DFT results

Sc4GeN2S [P-6m2] was studied in r2SCAN, where its energy above hull equals 91 meV/atom, its cohesive energy equals 5.84 eV/atom, its states at Fermi level equals 0.29 per eV per atom, its unenhanced Sommerfeld coefficient equals 5.52 mJ/(mol K²) and its density equals 4.36 g/cm³.

Within r2SCAN+rVV10, harmonic, at constant volume, HgCdTeSe [#160] is found to have a harmonic heat capacity at 298 K by r2SCAN of 97.2 J/(mol K).

Ba<sub>3</sub>FeTiN<sub>4</sub> [#15] was studied in PET-OMat, harmonic, on a structure that the potential relaxed and DFT didn't, where its ratio of the lowest phonon gap's upper edge to its lower (1 if there is no gap) by a learned potential equals 1.02, its zero-point energy by a learned potential equals 50.3 meV per atom and its vibrational entropy at 298 K by a learned potential equals 258.3 J/(mol K).

Within PBEsol+DMFT, Ca4Co3Ir3Pb2 [R-3m] is found to have an electronic heat capacity coefficient γ of 179.0 mJ/(mol K²).

SrScAu<sub>2</sub> [#123] was studied in r2SCAN, where its energy above hull equals 63 meV/atom, its cohesive energy equals 3.95 eV/atom, its states at Fermi level equals 0.80 per eV per atom, its unenhanced Sommerfeld coefficient equals 7.52 mJ/(mol K²), its density equals 9.47 g/cm³ and its formation energy with spin-orbit coupling equals -0.807 eV/atom.

Within r2SCAN, Sr<sub>2</sub>Zn<sub>3</sub>Al [#187] is found to have an energy above hull of 21 meV/atom, a cohesive energy of 2.18 eV/atom, a states at Fermi level of 0.64 per eV per atom, an unenhanced Sommerfeld coefficient of 9.06 mJ/(mol K²) and a density of 4.32 g/cm³.

Y<sub>3</sub>ScAl<sub>4</sub> [#123] was studied in r2SCAN, where its energy above hull equals 42 meV/atom, its cohesive energy equals 4.29 eV/atom, its states at Fermi level equals 0.35 per eV per atom, its unenhanced Sommerfeld coefficient equals 6.56 mJ/(mol K²) and its density equals 3.90 g/cm³.

Mg<sub>12</sub>AuIn<sub>3</sub> [#123] was studied in r2SCAN, where its energy above hull equals 28 meV/atom, its cohesive energy equals 2.11 eV/atom, its states at Fermi level equals 0.35 per eV per atom, its unenhanced Sommerfeld coefficient equals 13.1 mJ/(mol K²), its density equals 4.05 g/cm³ and its formation energy with spin-orbit coupling equals -0.169 eV/atom.